With PBEsol+DMFT, we obtain for Rh₂Cu₃ (I4/mmm) (pressure: 4 GPa) an electronic heat capacity coefficient γ of 27.770 mJ/(mol K²).
With a learned potential, quasi-harmonic to first order, at constant pressure, without any electrons' part, on a structure that the potential relaxed and DFT didn't, we obtain for tistarite (Ti₂O₃) a heat capacity at constant pressure at 300 K by a learned potential of 93.5 J/(mol K). Measurements on it find a heat capacity of 23.27 cal/(mol K) (298 K).
Calculations on amorphous silicon boron oxynitride (B/(Si+B) = 0.38, N/(N+O) = 0.62) with r²SCAN+rVV10 (remark: a learned potential made the glass) yield a vibrational entropy at 300 K of 1.27 k_B per atom and a zero-point energy of 119 meV/atom.
With PBEsol+DMFT, we obtain for TaNb₃Ga₂ (Amm2) an electronic heat capacity coefficient γ of 16.038 mJ/(mol K²).
With r²SCAN, we obtain for ZrPd7Sn2 (I4/mmm) an energy above hull of 67 meV/atom, a cohesive energy of 4.68 eV/atom, a states at Fermi level of 0.30 per eV per atom, an unenhanced Sommerfeld coefficient of 7.0 mJ/(mol K²), a density of 9.95 g/cm³ and a formation energy with spin-orbit coupling of -0.583 eV/atom.
Calculations on La₄Zn₃Sn (R-3m) with r²SCAN yield an energy above hull of 53 meV/atom, a cohesive energy of 3.39 eV/atom, a states at Fermi level of 1.07 per eV per atom, an unenhanced Sommerfeld coefficient of 20.16 mJ/(mol K²), a density of 6.49 g/cm³ and a formation energy with spin-orbit coupling of -0.462 eV/atom.
With r²SCAN, we obtain for MgMnAlS₄ (Imma) an energy above hull of 42 meV/atom, a cohesive energy of 4.13 eV/atom, a states at Fermi level of 0.22 per eV per atom, an unenhanced Sommerfeld coefficient of 3.57 mJ/(mol K²) and a density of 2.91 g/cm³.
Calculations on Ti₄Nb₄Ir(100) surface (I4/mmm) (t_film = 9.6 Å) with PBEsol+DMFT yield an electronic heat capacity coefficient γ of 31.221 mJ/(mol K²).